Computed values

## YSc5N6 (C2/m), O on N's site, site 4i at 0.26 0 0.74
r2SCAN with HSE06 band edges results
remark: further charges may be stable; Its formation energy is below zero at every Fermi level, so either the crystal takes up this defect in bulk, or a competing phase that would limit it isn't listed
(+1/0) defect level above the top of the valence band: 0.95 eV
donor ionization energy (+1/0): 0.00 eV